Simulation summary

AlNi12V3 [P-6m2]
functional: r2SCAN+SOC
spin part of the magnetisation: 0.10 T